Computed values

crystal; symmetry; theory; remark; ratio of bulk to shear moduli (K/G); speed of longitudinal sound waves [km s⁻¹]; S-wave velocity VS [km s⁻¹]; vm [km s⁻¹]; Debye temperature TD [K]; minimal lattice thermal conductivity (k_min) [W/m-K]
cubic AlLaO3; Pm-3m; r2SCAN; -; 1.48; 7.86; 4.69; 5.19; 698; 2.0
MgHfZr2N4; P2/m; r2SCAN; metallic, and in good metals electrons carry most of the heat; 1.42; 7.61; 4.59; 5.07; 667; 1.8
hexagonal EuMnOS; P63mc; r2SCAN; -; 2.15; 4.42; 2.36; 2.64; 296; 0.72
tetragonal CaFeP2Rh; I-4m2; r2SCAN; metallic, and in good metals electrons carry most of the heat; 1.43; 5.69; 3.42; 3.78; 451; 1.1
tetragonal Co3TaTi2; P4/mmm; r2SCAN; metallic, and in good metals electrons carry most of the heat; 2.06; 5.67; 3.08; 3.43; 427; 1.1
triclinic C14H12Cl2O2; P-1; r2SCAN+rVV10; -; 2.69; 3.51; 1.75; 1.96; 271; 0.84
tetragonal LaRu4Sc5; P4/mmm; r2SCAN; metallic, and in good metals electrons carry most of the heat; 2.23; 4.69; 2.49; 2.78; 309; 0.75
pekovite (B2O8Si2Sr); -; r2SCAN; -; 1.57; 7.33; 4.31; 4.78; 637; 1.8
Mn2AuGa; P4/mmm; r2SCAN; metallic, and in good metals electrons carry most of the heat; 2.14; 4.13; 2.21; 2.47; 295; 0.77
triclinic AuCl2; P-1; r2SCAN+rVV10; -; 3.71; 2.08; 0.93; 1.04; 107; 0.26
tetragonal Mg4Rh5Sc; P4/mmm; r2SCAN; metallic, and in good metals electrons carry most of the heat; 2.00; 5.51; 3.02; 3.37; 406; 1.1
trigonal Au2CaSb2Sr; P-3m1; r2SCAN+rVV10; metallic, and in good metals electrons carry most of the heat; 1.87; 3.55; 1.98; 2.21; 221; 0.47
ZnC2O4N4H6; Pc; r2SCAN+rVV10; -; 1.87; 4.50; 2.51; 2.80; 414; 1.3
rhombohedral Pt3Se4; R-3m; r2SCAN+rVV10; metallic, and in good metals electrons carry most of the heat; 1.91; 3.29; 1.82; 2.03; 223; 0.52
HfTiO4; P2/c; r2SCAN; -; 2.33; 6.39; 3.34; 3.74; 508; 1.5
hexagonal GaSiTi6; P-6m2; r2SCAN; metallic, and in good metals electrons carry most of the heat; 3.44; 6.05; 2.77; 3.12; 370; 1.0
Sr4Cu3Mn2O4S4; Ibam; r2SCAN; metallic, and in good metals electrons carry most of the heat; 1.67; 5.72; 3.30; 3.66; 432; 1.1
cubic CaPdRhY; F-43m; r2SCAN; metallic, and in good metals electrons carry most of the heat; 3.35; 4.23; 1.95; 2.20; 239; 0.61
monoclinic Au2InTe3; Cc; r2SCAN+rVV10; metallic, and in good metals electrons carry most of the heat; 4.77; 3.04; 1.23; 1.39; 131; 0.31
β-MnO2; P42/mnm; r2SCAN+U; -; 2.11; 8.86; 4.78; 5.33; 756; 2.3
tetragonal Al4Pd5Ta; P4/mmm; r2SCAN; metallic, and in good metals electrons carry most of the heat; 3.03; 5.30; 2.53; 2.85; 348; 0.97
orthorhombic O8SnTaTi2; Cmmm; r2SCAN+U; -; 2.08; 7.64; 4.14; 4.62; 613; 1.8
Zr2Ag3In3; Pmmm; r2SCAN; metallic, and in good metals electrons carry most of the heat; 3.06; 4.02; 1.92; 2.15; 235; 0.58
monoclinic AuCa8In2; C2/m; r2SCAN; metallic, and in good metals electrons carry most of the heat; 1.71; 3.80; 2.18; 2.42; 226; 0.45